HSE06 predicts that In5N2PSbAs (space group Cm) has a unit cell volume (20 atoms) of 454.5 Å³.
r2SCAN gives Sn2GeSi5 (space group Pm) a unit cell volume of 190.2 Å³ and a number of atoms in the cell of 8.
SevenNet-l3i5 (machine-learned potential) predicts that AgSn (space group P63/mmc) has a unit cell volume of 95.66 Å³ and a number of atoms in the cell of 4.
r2SCAN+D3(BJ) gives Li2BaSe2 (space group P-3m1) a unit cell volume (5 atoms) of 126.4 Å³.
rev-vdW-DF2 predicts that PbGeBr2Cl2 (space group P1) has a unit cell volume of 186.1 Å³ and a number of formula units Z of 1.
PBEsol+U gives Sr2LaFeO6 (space group Fm-3m) (remark: not the ground state) a unit cell volume (Z = 4) of 556.4 Å³.
MACE-MPA-0 (machine-learned potential) predicts that In3AlN4 (space group R-3m) has a unit cell volume (hexagonal axes) of 284.1 Å³, a number of formula units Z of 3 and a volume per atom of 11.84 Å³.
r2SCAN predicts that CoNiRu4 (space group P4/mmm) has a unit cell volume (Z = 1) of 75.16 Å³.